Computed values

MgNdNi₂P₂ (magnesium neodymium nickel phosphide) (P3̄m1) was studied in PBEsol+DMFT, where its Sommerfeld constant equals 8.286 mJ/(mol K²).
YTaC₂ (yttrium tantalum carbide) (R3̄m) was studied in DFT (r2SCAN), where its E_hull equals 0.0 meV atom⁻¹, its cohesive energy equals 7.46 eV atom⁻¹, its N(E_F) equals 0.14 per eV per atom, its unenhanced Sommerfeld coefficient γ equals 1.32 mJ/(mol K²), its mass density equals 9.27 g cm⁻³ and its formation energy per atom including spin-orbit coupling equals -0.629 eV atom⁻¹.
NiRhPdAl (F-43m) was studied in DFT (r2SCAN), where its E_hull equals 82 meV atom⁻¹, its cohesive energy equals 4.98 eV atom⁻¹, its N(E_F) equals 0.59 per eV per atom, its unenhanced Sommerfeld coefficient γ equals 5.52 mJ/(mol K²) and its mass density equals 9.34 g cm⁻³.
Ba₂Ca₂BiSbO (I4mm) was studied in r²SCAN+rVV10, where its phonon entropy at 50 K equals 42.7 J/(mol K), its phonon entropy at 100 K equals 113.4 J/(mol K), its phonon entropy at 200 K equals 214.2 J/(mol K), its phonon entropy at 298 K equals 279.3 J/(mol K), its phonon entropy at 600 K equals 398.3 J/(mol K) and its phonon entropy at 1000 K equals 487.2 J/(mol K).
Within PET-OMAD-S (machine-learned potential), OsRu₃Se₈ (osmium ruthenium selenide) (R3̄) is found to have a mean coefficient of linear thermal expansion at room temperature of 8.078 10⁻⁶/K, an overall Grueneisen parameter (T = 300 K) of 1.629, a constant-pressure heat capacity (Cp) at room temperature of 278.9 J/(mol K) and an entropy at 298.15 K of 333.0 J/(mol K).
Within r²SCAN+rVV10, KPb₂I₅ (potassium lead iodide) (I4/mcm) is found to have an isochoric molar heat capacity at 50 K of 148.8 J/(mol K), an isochoric molar heat capacity at 100 K of 184.0 J/(mol K), an isochoric molar heat capacity at 200 K of 195.2 J/(mol K), an isochoric molar heat capacity at 298 K of 197.6 J/(mol K), an isochoric molar heat capacity at 600 K of 199.2 J/(mol K) and an isochoric molar heat capacity at 1000 K of 199.2 J/(mol K).
Within DFT (r2SCAN), the Sc-Rh-Pt-Au compound Sc₄Rh₂PtAu (R3̄m) is found to have an E_hull of 44 meV atom⁻¹, a cohesive energy of 5.55 eV atom⁻¹, a N(E_F) of 0.53 per eV per atom, an unenhanced Sommerfeld coefficient γ of 9.92 mJ/(mol K²), a mass density of 9.18 g cm⁻³ and a formation energy per atom including spin-orbit coupling of -1.040 eV atom⁻¹.
Within DFT (r2SCAN), Zr₄ZnAlC₂ (zirconium zinc aluminum carbide) (P6̄m2) is found to have an E_hull of 92 meV atom⁻¹, a cohesive energy of 6.04 eV atom⁻¹, a N(E_F) of 0.65 per eV per atom, an unenhanced Sommerfeld coefficient γ of 12.16 mJ/(mol K²) and a mass density of 5.79 g cm⁻³.
Zr₂FeIr₃Si₄ (zirconium iron iridium silicide) (P4̄m2) was studied in DFT (r2SCAN), where its E_hull equals 76 meV atom⁻¹, its cohesive energy equals 6.46 eV atom⁻¹, its N(E_F) equals 0.44 per eV per atom, its unenhanced Sommerfeld coefficient γ equals 10.3 mJ/(mol K²), its mass density equals 9.98 g cm⁻³ and its formation energy per atom including spin-orbit coupling equals -0.846 eV atom⁻¹.
Within DFT (r2SCAN), the Ti-Ni-Zn compound Ti₃Ni₄Zn₂ (P3̄m1) is found to have an E_hull of 41 meV atom⁻¹, a cohesive energy of 4.32 eV atom⁻¹, a N(E_F) of 0.70 per eV per atom, an unenhanced Sommerfeld coefficient γ of 14.76 mJ/(mol K²) and a mass density of 7.38 g cm⁻³.
Within PBEsol+DMFT, the (110) facet of Ta-Mo compound TaMo₁₀ (C2/m) (4.1 Å thick film) is found to have a Sommerfeld constant of 28.90 mJ/(mol K²).
the Sc-Os-Ru-Co compound Sc₄Os₃Ru₃Co₂ (R3̄m) (superlattice with a 1 + 1 repeat) was studied in PBEsol+DMFT, where its Sommerfeld constant equals 32.10 mJ/(mol K²).
Within PBEsol+DMFT, Ni₃Sb (nickel antimonide) (P6₃/mmc) is found to have a Sommerfeld constant of 12.504 mJ/(mol K²).
Ti₂GaC MAX phase was studied in r²SCAN, quasi-harmonic to first order, at constant pressure, with the electrons' part, if any, where its constant-pressure heat capacity C_p at room temperature computed with the r2SCAN functional equals 81.2 J/(mol K).
CaLaFeTiO₆ (Pc) was studied in r²SCAN+U, where its phonon entropy at 50 K equals 11 J/(mol K), its phonon entropy at 100 K equals 46 J/(mol K), its phonon entropy at 200 K equals 130 J/(mol K), its phonon entropy at 298 K equals 202 J/(mol K), its phonon entropy at 600 K equals 356 J/(mol K) and its phonon entropy at 1000 K equals 478 J/(mol K).
Y₁₁In₆Ge₄ (yttrium indium germanide) (I4/mmm) was studied in DFT (r2SCAN), where its E_hull equals 0.0 meV atom⁻¹, its cohesive energy equals 4.41 eV atom⁻¹, its N(E_F) equals 0.39 per eV per atom, its unenhanced Sommerfeld coefficient γ equals 19.1 mJ/(mol K²) and its mass density equals 6.02 g cm⁻³.
Ti3WZn2 (P4/mmm) was studied in PBEsol+DMFT, where its Sommerfeld constant equals 12.120 mJ/(mol K²).
the Ca-Mg-Ag compound CaMg₅Ag₆ (Immm) was studied in DFT (r2SCAN), where its E_hull equals 35 meV atom⁻¹, its cohesive energy equals 2.51 eV atom⁻¹, its N(E_F) equals 0.29 per eV per atom, its unenhanced Sommerfeld coefficient γ equals 8.3 mJ/(mol K²) and its mass density equals 5.82 g cm⁻³.
Within PBEsol+DMFT, the Ti-V-Fe-Co compound TiVFeCo (F4̄3m) (+0.8% (001) biaxial strain) is found to have a Sommerfeld constant of 33.440 mJ/(mol K²).
Within r²SCAN+rVV10, harmonic, at constant volume, AgTe2 (Pa-3) is found to have a harmonic heat capacity C_V at 298 K (r2SCAN) of 73.5 J/(mol K).
GaAlN2 (R3m) was studied in PET-OMAD-S (machine-learned potential), where its entropy at 298.15 K equals 53.72 J/(mol K).
YAlO3 (R-3c) was studied in DFT (r2SCAN), where its phonon entropy at 50 K equals 5.0 J/(mol K), its phonon entropy at 100 K equals 19.0 J/(mol K), its phonon entropy at 200 K equals 53.0 J/(mol K), its phonon entropy at 298 K equals 84.5 J/(mol K), its phonon entropy at 600 K equals 157.0 J/(mol K) and its phonon entropy at 1000 K equals 217.0 J/(mol K).
the Zr-Ti-Pd compound Zr₃TiPd₂ (P4mm) was studied in DFT (r2SCAN), where its E_hull equals 19 meV atom⁻¹, its cohesive energy equals 5.45 eV atom⁻¹, its N(E_F) equals 0.67 per eV per atom, its unenhanced Sommerfeld coefficient γ equals 9.54 mJ/(mol K²) and its mass density equals 7.78 g cm⁻³.
the U-Fe-Ga compound U₄FeGa₁₂ (Im3̄m) was studied in DFT (r2SCAN), where its isochoric molar heat capacity at 50 K equals 150 J/(mol K), its isochoric molar heat capacity at 100 K equals 304 J/(mol K), its isochoric molar heat capacity at 200 K equals 388 J/(mol K), its isochoric molar heat capacity at 298 K equals 406 J/(mol K), its isochoric molar heat capacity at 600 K equals 420 J/(mol K) and its isochoric molar heat capacity at 1000 K equals 423 J/(mol K).
1T-niobium disulphide (NbS2) (P3̄m1) was studied in PBEsol+DMFT, where its Sommerfeld constant equals 5.466 mJ/(mol K²). Measurements on NbS2 (phase not stated) find a Sommerfeld coefficient of 10.71 mJ/(mol K²).
Within DFT (r2SCAN), BaLa₂PtO₅ (barium lanthanum platinum oxide) (P4/mbm) is found to have a phonon entropy at 50 K of 27.0 J/(mol K), a phonon entropy at 100 K of 83.7 J/(mol K), a phonon entropy at 200 K of 180.9 J/(mol K), a phonon entropy at 298 K of 252.9 J/(mol K), a phonon entropy at 600 K of 396.0 J/(mol K) and a phonon entropy at 1000 K of 507.6 J/(mol K).
Ti4C2GeSn (P-6m2) was studied in PBEsol+DMFT, where its Sommerfeld constant equals 9.496 mJ/(mol K²).
Within DFT (r2SCAN), K3Ag4F12 (Im-3) is found to have a cohesive energy of 3.19 eV atom⁻¹, a N(E_F) of 0.28 per eV per atom, an unenhanced Sommerfeld coefficient γ of 12.5 mJ/(mol K²) and a mass density of 4.19 g cm⁻³.
Within DFT (r2SCAN), LaRh₂IrB (lanthanum rhodium iridium boride) (P4/mmm) is found to have an E_hull of 44 meV atom⁻¹, a cohesive energy of 6.30 eV atom⁻¹, a N(E_F) of 0.61 per eV per atom, an unenhanced Sommerfeld coefficient γ of 7.25 mJ/(mol K²), a mass density of 11.68 g cm⁻³ and a formation energy per atom including spin-orbit coupling of -0.666 eV atom⁻¹.
Within DFT (r2SCAN), Ba₂WMoO₈ (barium tungsten molybdenum oxide) (I4̄) is found to have a phonon entropy at 50 K of 37 J/(mol K), a phonon entropy at 100 K of 107 J/(mol K), a phonon entropy at 200 K of 222 J/(mol K), a phonon entropy at 298 K of 308 J/(mol K), a phonon entropy at 600 K of 486 J/(mol K) and a phonon entropy at 1000 K of 631 J/(mol K).
Within r²SCAN+rVV10, Ag2TaF8 (C2/m) is found to have an E_hull of 41 meV atom⁻¹, a cohesive energy of 4.47 eV atom⁻¹, a N(E_F) of 0.11 per eV per atom, an unenhanced Sommerfeld coefficient γ of 2.9 mJ/(mol K²), a mass density of 5.80 g cm⁻³ and a formation energy per atom including spin-orbit coupling of -2.487 eV atom⁻¹.
Within PBEsol+DMFT, Zr2CoNiBi2 (P-4m2) is found to have a Sommerfeld constant of 7.260 mJ/(mol K²).